## Hg0.1875Cd0.8125S0.875Te0.125/InAs0.25P0.625Sb0.125 heterojunction, strained to InAs (110)
HSE06 + spin-orbit coupling results
remark: this method failed a lab check: barrier for electrons
electron barrier from the first layer into the second: 0.105 eV

## Zn0.3125Cd0.125Mg0.5625S0.4375Se0.5625/Cd0.375Mg0.625S0.75Se0.125Te0.125 on InP(001)
HSE06 + spin-orbit coupling results
electron barrier from the first layer into the second: -0.187 eV
hole barrier from the first layer into the second: -0.253 eV
calculated first layer's gap: 2.92 eV
calculated second layer's gap: 2.48 eV

## AlAs/GaAs heterojunction, strained to GaAs (001)
HSE06 + spin-orbit coupling results
electron barrier from the first layer into the second: -0.0791 eV
hole barrier from the first layer into the second: -0.587 eV
calculated first layer's gap: 1.97 eV
calculated second layer's gap: 1.30 eV
experiment: the interface of AlAs with GaAs: valence band offset 0.4 eV (in size, (110) face, GaAs grown on AlAs at 580 C, XPS); the interface of GaAs with AlAs: conduction band offset 0.29 eV (AlAs's edge is the higher, 300 K)

## In0.5Ga0.5As/AlAs0.5Sb0.5 on InP(110)
HSE06 + spin-orbit coupling results
electron barrier from the first layer into the second: 0.858 eV
hole barrier from the first layer into the second: 0.019 eV
calculated first layer's gap: 0.644 eV
calculated second layer's gap: 1.520 eV

## GaP/GaAs0.1875P0.4375Sb0.375 on AlAs0.4375P0.5625(001)
HSE06 + spin-orbit coupling results
electron barrier from the first layer into the second: 0.111 eV
hole barrier from the first layer into the second: -0.867 eV
calculated first layer's gap: 1.88 eV
calculated second layer's gap: 1.13 eV

## Zn0.4375Cd0.5625S0.0625Se0.9375/CdS on InP(001)
HSE06 + spin-orbit coupling results
electron barrier from the first layer into the second: -0.178 eV
hole barrier from the first layer into the second: 0.558 eV
calculated first layer's gap: 1.71 eV
calculated second layer's gap: 2.09 eV

## InGaP (68.75% In)/AlGaAs (81.25% Al) heterojunction, strained to GaAs (001)
HSE06 + spin-orbit coupling results
electron barrier from the first layer into the second: 0.248 eV
hole barrier from the first layer into the second: 0.048 eV
calculated first layer's gap: 1.670 eV
calculated second layer's gap: 1.967 eV

## InGaAs (50% In)/In0.625Al0.25Ga0.125As0.8125P0.1875 heterojunction, strained to InP (001)
HSE06 + spin-orbit coupling results
electron barrier from the first layer into the second: 0.262 eV
hole barrier from the first layer into the second: 0.186 eV
calculated first layer's gap: 0.652 eV
calculated second layer's gap: 1.10 eV

## In0.0625Al0.4375Ga0.5N/InGaN (6.25% In) heterojunction, strained to GaN (0001)
HSE06 + spin-orbit coupling results
electron barrier from the first layer into the second: -0.490 eV
calculated first layer's gap: 3.83 eV
calculated second layer's gap: 2.96 eV

## InP/AlAsSb (43.75% Sb) heterojunction, strained to InP (110)
HSE06 + spin-orbit coupling results
electron barrier from the first layer into the second: 0.568 eV
hole barrier from the first layer into the second: -0.388 eV
calculated first layer's gap: 1.384 eV
calculated second layer's gap: 1.565 eV

## ZnSTe (18.75% Te)/Hg0.1875Zn0.6875Cd0.125S heterojunction, strained to GaAs (001)
HSE06 + spin-orbit coupling results
electron barrier from the first layer into the second: -0.587 eV
hole barrier from the first layer into the second: 0.522 eV
calculated first layer's gap: 2.313 eV
calculated second layer's gap: 2.248 eV

## InAs0.1875P0.3125Sb0.5/In0.3125Al0.1875Ga0.5As0.4375Sb0.5625 on GaSb(001)
HSE06 + spin-orbit coupling results
electron barrier from the first layer into the second: 0.196 eV
hole barrier from the first layer into the second: 0.028 eV
calculated first layer's gap: 0.325 eV
calculated second layer's gap: 0.549 eV

## KNbO3/La0.5Y0.5ScO3 heterojunction, strained to KTaO3 (001)
a dielectric-dependent hybrid + spin-orbit coupling results
remark: this method failed a lab check: barrier for electrons
electron barrier from the first layer into the second: 3.23 eV

## Sr0.5Pb0.5SnO3/La0.5Y0.5ScO3 heterojunction, strained to KTaO3 (001)
a dielectric-dependent hybrid + spin-orbit coupling results
remark: this method failed a lab check: barrier for electrons
electron barrier from the first layer into the second: 2.424 eV

## LaAl0.5Lu0.5O3/KTa0.5Sb0.5O3 heterojunction, strained to GdScO3 (001)
a dielectric-dependent hybrid + spin-orbit coupling results
remark: this method failed a lab check: barrier for electrons
electron barrier from the first layer into the second: -2.022 eV

## AlGaN (50% Al)/AlN heterojunction, strained to AlN (10−10)
HSE06 + spin-orbit coupling results
electron barrier from the first layer into the second: 0.709 eV
calculated first layer's gap: 4.47 eV
calculated second layer's gap: 5.64 eV

## InGaAs (81.25% In)/In0.9375Ga0.0625As0.3125P0.6875 heterojunction, strained to InP (001)
HSE06 + spin-orbit coupling results
electron barrier from the first layer into the second: 0.280 eV
hole barrier from the first layer into the second: 0.336 eV
calculated first layer's gap: 0.421 eV
calculated second layer's gap: 1.038 eV

## HgMgS (62.5% Hg)/CdSSe (75% Se) heterojunction, strained to InP (110)
HSE06 + spin-orbit coupling results
electron barrier from the first layer into the second: 0.323 eV
hole barrier from the first layer into the second: -0.349 eV
calculated first layer's gap: 1.495 eV
calculated second layer's gap: 1.469 eV

## Cd0.3125Mg0.6875Se0.0625Te0.9375/Hg0.3125Zn0.1875Cd0.5Te heterojunction, strained to CdTe (001)
HSE06 + spin-orbit coupling results
electron barrier from the first layer into the second: -0.875 eV
hole barrier from the first layer into the second: -0.610 eV
calculated first layer's gap: 2.245 eV
calculated second layer's gap: 0.760 eV

## BiAlO3/NaSbO3 heterojunction, strained to LSAT (001)
a dielectric-dependent hybrid + spin-orbit coupling results
remark: this method failed a lab check: barrier for electrons
electron barrier from the first layer into the second: -0.559 eV

## In0.25Al0.375Ga0.375As/InP heterojunction, strained to InP (001)
HSE06 + spin-orbit coupling results
electron barrier from the first layer into the second: -0.154 eV
hole barrier from the first layer into the second: 0.353 eV
calculated first layer's gap: 1.185 eV
calculated second layer's gap: 1.384 eV

## In0.125Ga0.875As0.5625P0.4375/InAlP (37.5% In) heterojunction, strained to GaAs (001)
HSE06 + spin-orbit coupling results
electron barrier from the first layer into the second: -0.055 eV
hole barrier from the first layer into the second: 0.636 eV
calculated first layer's gap: 1.559 eV
calculated second layer's gap: 2.141 eV

## GaSb/In0.9375Al0.0625As0.9375Sb0.0625 heterojunction, strained to GaSb (001)
HSE06 + spin-orbit coupling results
electron barrier from the first layer into the second: -0.800 eV
hole barrier from the first layer into the second: 0.509 eV
calculated first layer's gap: 0.589 eV
calculated second layer's gap: 0.298 eV

## β-Al1.25Ga0.75O3/β-Al1.25In0.25Ga0.5O3 on β-Ga2O3(010)
a dielectric-dependent hybrid + spin-orbit coupling results
electron barrier from the first layer into the second: -0.520 eV
calculated first layer's gap: 6.367 eV
calculated second layer's gap: 5.919 eV